Computed values

DFT-r2SCAN gives Na8PbO6 (space group R-3) a ΔE_hull of 26 meV per atom, a cohesive energy (E_coh) of 3.29 eV atom⁻¹, a ρ of 4.09 g/cm3 and an energy of formation including the spin-orbit interaction of -1.376 eV atom⁻¹.
DFT-r2SCAN predicts that LiSrIn (space group Imma) has a ΔE_hull of 17 meV per atom, a cohesive energy (E_coh) of 2.31 eV atom⁻¹ and a ρ of 4.07 g/cm3.
r2SCAN+rVV10 predicts that ZrTe4Cl6 (space group P-1) has a ΔE_hull of 8 meV per atom, a cohesive energy (E_coh) of 3.34 eV atom⁻¹, a ρ of 3.84 g/cm3 and an energy of formation including the spin-orbit interaction of -1.173 eV atom⁻¹.
DFT-r2SCAN gives Sr2In2O5 (space group C2/m) a ΔE_hull of 87 meV per atom, a cohesive energy (E_coh) of 4.83 eV atom⁻¹ and a ρ of 6.04 g/cm3.
DFT-r2SCAN gives K3Rh2IrSe6 (space group C2/m) a ΔE_hull of 3 meV per atom, a cohesive energy (E_coh) of 3.81 eV atom⁻¹, a ρ of 5.98 g/cm3 and an energy of formation including the spin-orbit interaction of -0.834 eV atom⁻¹.
r2SCAN+rVV10 predicts that Eu2(C4O4)2(C2O4)·4H2O (space group P21/c) has a ΔE_hull of 170 meV per atom, a cohesive energy (E_coh) of 5.28 eV atom⁻¹ and a ρ of 2.85 g/cm3.
r2SCAN+rVV10 predicts that AgSO4·H2O (space group P-1) has a ΔE_hull of 0.0 meV per atom, a cohesive energy (E_coh) of 3.87 eV atom⁻¹ and a ρ of 3.79 g/cm3.
DFT-r2SCAN gives NH4YbCl3 (space group R3) a ΔE_hull of 24 meV per atom, a cohesive energy (E_coh) of 3.53 eV atom⁻¹, a ρ of 3.19 g/cm3 and an energy of formation including the spin-orbit interaction of -1.292 eV atom⁻¹.
DFT-r2SCAN gives BaGeO3 (space group C2/c) a ΔE_hull of 63 meV per atom, a cohesive energy (E_coh) of 5.33 eV atom⁻¹ and a ρ of 5.18 g/cm3. In the lab, BaGeO3 (hexagonal) shows a density of 4.73 g/cm³.
DFT-r2SCAN predicts that weberite-type Gd3NbO7 (space group Cmcm) has a ΔE_hull of 16 meV per atom, a cohesive energy (E_coh) of 7.03 eV atom⁻¹ and a ρ of 7.57 g/cm3.
DFT-r2SCAN predicts that NaPa2UO8 (space group F222) has a ΔE_hull of 9 meV per atom, a cohesive energy (E_coh) of 7.09 eV atom⁻¹, a ρ of 9.20 g/cm3 and an energy of formation including the spin-orbit interaction of -3.611 eV atom⁻¹.
r2SCAN+U gives Li2CrCl4 (space group C2/c) a ΔE_hull of 0.0 meV per atom and a ρ of 2.40 g/cm3.
r2SCAN+U+rVV10 gives Cs2CdVBr6 (space group Fm-3m) a ΔE_hull of 46 meV per atom and a ρ of 4.77 g/cm3.
DFT-r2SCAN predicts that TbTmSi2O7 (space group C2) (remark: 4f levels left out) has a ΔE_hull of 2 meV per atom and a ρ of 5.83 g/cm3.
r2SCAN+U+rVV10 gives CsLiFe2Br8 (space group C2/m) a ΔE_hull of 37 meV per atom and a ρ of 3.71 g/cm3.
r2SCAN+U gives FrTlNiF6 (space group Imma) a ΔE_hull of 0.0 meV per atom, a ρ of 6.22 g/cm3 and an energy of formation including the spin-orbit interaction of -2.353 eV atom⁻¹.
DFT-r2SCAN gives Ag3VO4 (space group I-42m) a ΔE_hull of 37 meV per atom, a cohesive energy (E_coh) of 4.31 eV atom⁻¹ and a ρ of 6.00 g/cm3.
DFT-r2SCAN predicts that CsMgCoH6 (space group P312) has a ΔE_hull of 0.0 meV per atom, a cohesive energy (E_coh) of 2.62 eV atom⁻¹ and a ρ of 3.10 g/cm3.
r2SCAN+rVV10 gives TlTaI6 (space group C2/c) a ΔE_hull of 0.0 meV per atom, a cohesive energy (E_coh) of 3.00 eV atom⁻¹, a ρ of 6.07 g/cm3 and an energy of formation including the spin-orbit interaction of -0.549 eV atom⁻¹.
r2SCAN+U+rVV10 gives Cs2GaTiI6 (space group Immm) a ΔE_hull of 67 meV per atom, a ρ of 4.59 g/cm3 and an energy of formation including the spin-orbit interaction of -1.149 eV atom⁻¹.
r2SCAN+rVV10 gives Cs6PbCl8 (space group R-3) a ΔE_hull of 29 meV per atom, a cohesive energy (E_coh) of 3.36 eV atom⁻¹, a ρ of 3.76 g/cm3 and an energy of formation including the spin-orbit interaction of -2.124 eV atom⁻¹.
DFT-r2SCAN predicts that Mg2PH (space group R-3m) has a ΔE_hull of 66 meV per atom, a cohesive energy (E_coh) of 2.83 eV atom⁻¹ and a ρ of 1.64 g/cm3.
r2SCAN+rVV10 gives BaSrCdAs2 (space group Cmc21) a ΔE_hull of 0.0 meV per atom, a cohesive energy (E_coh) of 3.51 eV atom⁻¹ and a ρ of 5.38 g/cm3.
r2SCAN+U gives VSb3(PO4)6 (space group R3) a ΔE_hull of 0.0 meV per atom, a ρ of 3.68 g/cm3 and an energy of formation including the spin-orbit interaction of -2.219 eV atom⁻¹.
r2SCAN+rVV10 gives Bi2MgSe4 (space group Fd-3m) a ΔE_hull of 56 meV per atom, a cohesive energy (E_coh) of 3.21 eV atom⁻¹, a ρ of 6.14 g/cm3 and an energy of formation including the spin-orbit interaction of -0.590 eV atom⁻¹.
DFT-r2SCAN gives BaSmCuO2(BO3) (space group P4bm) (remark: 4f levels left out) a ΔE_hull of 0.0 meV per atom, a ρ of 6.54 g/cm3 and a net moment of the non-4f electrons of 0.00 μB per formula unit.
r2SCAN+rVV10 gives C14H17NO (space group P-1) a ΔE_hull of 175 meV per atom, a cohesive energy (E_coh) of 4.79 eV atom⁻¹ and a ρ of 1.31 g/cm3.
r2SCAN+rVV10 predicts that RbBiAuCl6 (space group C2) has a ΔE_hull of 98 meV per atom, a cohesive energy (E_coh) of 2.83 eV atom⁻¹, a ρ of 4.03 g/cm3 and an energy of formation including the spin-orbit interaction of -1.112 eV atom⁻¹.
r2SCAN+U predicts that Na3UCl7 (space group P1) has a ΔE_hull of 33 meV per atom and a ρ of 3.11 g/cm3.
r2SCAN+rVV10 predicts that Cs3Pa2UAs6 (space group C2/m) has a ΔE_hull of 23 meV per atom, a cohesive energy (E_coh) of 4.30 eV atom⁻¹, a ρ of 6.55 g/cm3 and an energy of formation including the spin-orbit interaction of -0.950 eV atom⁻¹.
r2SCAN+rVV10 predicts that CdGaSbSe (space group R3m) has a ΔE_hull of 13 meV per atom, a cohesive energy (E_coh) of 2.92 eV atom⁻¹, a ρ of 5.59 g/cm3 and an energy of formation including the spin-orbit interaction of -0.452 eV atom⁻¹.
DFT-r2SCAN predicts that LaBiO3 (space group R-3) has a ΔE_hull of 84 meV per atom, a cohesive energy (E_coh) of 5.40 eV atom⁻¹, a ρ of 7.60 g/cm3 and an energy of formation including the spin-orbit interaction of -2.368 eV atom⁻¹.